Within AM05, LiAgIn2Se4 (I-4) is found to have a me* of 0.13 m_e.
Within r2SCAN+rVV10, Mo3ScCo8 (P1) (close pair) (remark: doubtful) is found to have an average DOS within approximately ±0.4 eV of the Fermi level of 0.850 states/eV per atom, a near-EF spin polarization of -0.28 %, a M_tot per cell of 9.749 μB and a maximum atom-resolved spin moment of 1.471 μB.
ordered La3BiTe0.5Se1.5 (C2/m) was studied in r2SCAN+rVV10, where its principal EFG component Vzz at the Bi site equals -1.38 ×10²¹ V/m², its EFG asymmetry (Bi) equals 0.36, its Bi NQCC (absolute value) equals 14.1 MHz, its max. NQR freq. (Bi) equals 2.32 MHz, its principal EFG component Vzz at the Te site equals 2.82 ×10²¹ V/m² and its EFG asymmetry (Te) equals 0.93.
MoMnGe (Pnma) was studied in DFT (PBEsol), where its largest atomic magnetic moment equals 1.96 μB, its saturation magnetization equals 0.00 T, its magnitude of the spin polarisation P at the Fermi energy equals 0.00 % and its energy gain of the FM state over the most stable alternative spin configuration equals -7 meV per magnetic atom.
Within r2SCAN meta-GGA, YNi4Si(010) (Cmmm) (spin-restricted) is found to have a specific surface energy of 2.02 J m⁻².
Rb3LaCl6 (R-3) was studied in r2SCAN+rVV10 shifted to the HSE06 gap, where its energy at which direct absorption first reaches 1 per micrometre equals 6.67 eV, its calculated absorption threshold measured from the band-gap energy equals 0.11 eV, its energy at which direct absorption first reaches 10 per micrometre equals 6.71 eV, its direct absorption coefficient at 589 nm equals 0.00 per μm and its photovoltaic efficiency limit of a 0.5 μm film from direct optical transitions equals 0.0 %.
Within HSE06 hybrid DFT, the (010) surface of Ca5Ga2Sb6 (Pbam) (ending in Sb over Sb and Ca, from the bulk band edges) is found to have an E_vac − E_VBM of 3.98 eV.
A Sb-for-Te substitution in RhGeTe (Pbca) (at the chemical potential limit most favorable to the defect) was studied in r2SCAN with HSE06 band edges, where its E_form at the VBM (q = 0) equals 0.69 eV and its E_form at the VBM (q = -1) equals 0.77 eV.
Within r2SCAN meta-GGA, a neutral vacant Ti site in Ti6O (P-31c) (in the titanium-rich limit) is found to have a defect formation energy without geometry optimisation of 3.06 eV and a change in total magnetization of 0.0 μB.
Y2PtAg (Amm2) was studied in DFT (PBEsol), where its average DOS within approximately ±0.2 eV of the Fermi level equals 0.627 states/eV per atom, its average electron speed at the Fermi level equals 4.281 10⁵ m/s, its G_VRH equals 28.02 GPa, its Young's modulus E in the Hill approximation equals 76.30 GPa, its polarization-averaged intraband plasma energy equals 3.991 eV and its ρ × λ (directional average) equals 15.99 10⁻¹⁶ Ω m².
Within r2SCAN+rVV10, ZrTeSeS (P2_1/m) (at T = 300 K) is found to have a phonon thermal conductivity (κph) of 4.1 W/mK, a monoisotopic lattice thermal conductivity of 4.2 W/mK, a phonon thermal conductivity κph in grains of size 100 nm of 2.7 W/mK, a lattice thermal diffusivity of 2.6 mm²/s, a constant-volume heat capacity of 1.58 MJ/(m³ K) and a specific-heat-weighted anharmonic phonon linewidth in percent of frequency of 2.2.
HfRuIrAl (F-43m) (-1% [111] uniaxial strain) was studied in vdW-DF2, where its lowest ω_opt(Γ) (< 0 if imaginary) equals 152.7 cm⁻¹.
Sr3W2O9 (C2/c) was studied in r2SCANh, where its formation energy per atom equals -2.90 eV/atom.
amorphous (ZnO)0.681(SnO2)0.238(In2O3)0.081 was studied in r2SCAN+rVV10 (remark: a learned potential made the glass), where its mean Born effective charge (BEC) on indium atoms equals 3.20 e, its mean Born effective charge (BEC) on oxygen atoms equals -2.08 e, its mean Born effective charge (BEC) on tin atoms equals 3.92 e and its mean Born effective charge (BEC) on zinc atoms equals 2.14 e.
Y4Ga5Si2 (P2/m) was studied in r2SCAN meta-GGA, where its R at λ = 450 nm equals 51 %, its R at λ = 550 nm equals 49 %, its R at λ = 633 nm equals 51 % and its R at λ = 650 nm equals 51 %.
Sc3Al4 (Immm) was studied in r2SCAN meta-GGA, where its d(log moment)/d(log volume) equals 0.29 and its bulk modulus under hydrostatic loading equals 81.3 GPa.
ZnMnCr4S8 (F-43m) (at 300 K) was studied in r2SCAN meta-GGA, where its Λ_median of heat-carrying phonons equals 180 nm, its median group velocity vg of the heat carriers equals 3.2 km s⁻¹ and its thermal-conductivity-weighted median phonon lifetime equals 38 ps.
P63/mmc Zr(10-11) on Fm-3m MgO(100) was studied in r2SCAN+rVV10, where its minimum interfacial distance equals 2.29 angstrom and its dipole-induced potential shift at the interface equals 2.20 eV.
Within DFT (PBEsol), NiZn2Si (I4/mmm) is found to have a lowest ω_opt(Γ) (< 0 if imaginary) of 119.8 cm⁻¹.
Within r2SCAN+rVV10, CsKZrCl6 (P-31c) is found to have a barycentre of the filled part of the Cl 3p band referenced to the valence band edge Ev of -1.04 eV.
Ag4Au5 (I4/mmm) was studied in r2SCAN meta-GGA, where its absorption cross section per unit volume of a small sphere in water from 400 to 700 nm equals 39 μm²/μm³ and its absorption cross section per unit volume of a small sphere in water from 700 to 1350 nm equals 0.73 μm²/μm³.
PbSb2O6-type calcium metaantimonate(10-10) (P-31m) (half a layer of CaO2 termination above Sb) was studied in r2SCAN meta-GGA, where its occupied surface-state energy referenced to the valence band top equals 0.53 eV, its unoccupied surface-state position below the conduction band edge equals 0.22 eV and its scalar surface stress ½ Tr f (positive if tensile) equals 0.2 N/m.
Within r2SCAN meta-GGA, Sc5Ta (Amm2) is found to have a formation energy per atom of 0.11 eV/atom.
La4SnAsTe2 (P2/m) was studied in r2SCAN+rVV10, where its barycentre of the filled part of the Te 5s band referenced to the Fermi energy equals -11.87 eV, its 5p-projected electron count per Te site in the occupied bands equals 4.4 and its barycentre of the filled part of the Te 5p band referenced to the Fermi energy equals -3.62 eV.
Within r2SCAN meta-GGA, Sc5Zr5As6 (Amm2) is found to have a stiffness matrix element C11 of 223 GPa, a stiffness matrix element C12 of 55.9 GPa, a stiffness matrix element C13 of 51.6 GPa, a stiffness matrix element C22 of 218 GPa, a stiffness matrix element C23 of 81.0 GPa and a stiffness matrix element C33 of 212 GPa.
WGe5C6 (C222) (at the lattice parameters of WSi5C6) was studied in r2SCAN meta-GGA, where its average DOS within approximately ±0.4 eV of the Fermi level equals 0.318 states/eV per atom.
Zr4CSb2As (P-3m1) was studied in r2SCAN meta-GGA, where its CIELAB lightness L* equals 77, its a* equals 2, its b* value equals 6 and its CIELAB chroma C* equals 6.
Zr4AuIn3 (P4/mmm) was studied in DFT (PBEsol), where its average DOS within approximately ±0.2 eV of the Fermi level equals 0.687 states/eV per atom, its G_VRH equals 53.97 GPa, its Young's modulus E in the Hill approximation equals 139.5 GPa, its C11 equals 167.2 GPa, its C12 equals 73.82 GPa and its C13 equals 90.71 GPa.
Within r2SCAN meta-GGA, Mg8AgZn2(51-1) (C2/m) (Zn termination above 2 Mg) is found to have a scalar surface stress ½ Tr f (positive if tensile) of 0.7 N/m.
Within BLYP, BaTa2Se6 (P-31m) (remark: without LO-TO splitting) is found to have a highest Γ-point phonon frequency of 216 cm⁻¹.
Within HSE06 hybrid DFT, a Co-for-Zn substitution in AgZn2Ga (P4/mmm) (1 in every 16 substituted) is found to have a substitution energy E_sub of 0.69 eV.
Nb5Pt (Cmmm) was studied in r2SCAN meta-GGA, where its ε2^inter(0.5 eV) equals 154, its ε2^inter(0.75 eV) equals 85, its ε2^inter(1 eV) equals 66, its ε2^inter(1.25 eV) equals 54, its ε2^inter(1.5 eV) equals 46 and its ε2^inter(2 eV) equals 32.